{"compound": "hexagonal intermetallic LaAuGa", "space_group": "P6₃/mmc, No. 194", "method": "DFT-PBEsol", "energy of formation [eV per atom]": -0.78}
{"compound": "hexagonal CaMgZn₂Si₂ (calcium magnesium zinc silicide)", "space_group": "P6̄m2, No. 187", "method": "phonons alone in r2SCAN, at 300 K", "mean free path of electrons at 300 K in r2SCAN [nm]": 6.6}